Simulation summary

We ran PBEsol on ScCd<sub>2</sub>BiO<sub>6</sub> (R3) (on the lattice of ScZn2BiO6) (remark: without LO-TO splitting) and found that its highest zone-center phonon is 753 cm-1. We ran HISS on VCu (Pm-3m) (remark: without LO-TO splitting) and found that its highest zone-center phonon is 234 cm-1. We ran r2SCAN on MgInRhO<sub>4</sub> (P4<sub>1</sub>22) (remark: without LO-TO splitting) and found that its highest zone-center phonon is 665 cm-1. When BAl<sub>4</sub>As<sub>4</sub>Sb (I-4m2) (+3% shear strain between [100] and [001]) is calculated with HSE06 (remark: without LO-TO splitting), the highest zone-center phonon is 577 cm-1. When YInPb<sub>2</sub>O<sub>7</sub> (Imma) is calculated with HSE06 (remark: without LO-TO splitting), the highest zone-center phonon is 698 cm-1. When Ba<sub>2</sub>SrZnS<sub>4</sub> (P2/m) is calculated with r2SCAN (remark: without LO-TO splitting), the highest zone-center phonon is 276 cm-1. We ran PET-MAD-S 1.6 (machine-learned potential) on Rb<sub>2</sub>Na<sub>2</sub>TiTe<sub>4</sub> (C222) (remark: without LO-TO splitting) and found that its highest zone-center phonon is 284 cm-1. We ran PBEsol on Ge<sub>5</sub>SSe<sub>2</sub>Te<sub>2</sub> (R3m) (remark: without LO-TO splitting) and found that its highest zone-center phonon is 226 cm-1. We ran r²SCAN+U on Li2NiGe3O8 (P4332) (remark: without LO-TO splitting) and found that its highest zone-center phonon is 704 cm-1. We ran PBEsol on ScRhAu2 (P4/mmm) (remark: without LO-TO splitting) and found that its highest zone-center phonon is 230 cm-1. We ran r2SCAN on YPtGe (Pnma) (remark: without LO-TO splitting) and found that its highest zone-center phonon is 236 cm-1. When spinel zinc rhodium oxide is calculated with r2SCAN (remark: without LO-TO splitting), the highest zone-center phonon is 620 cm-1.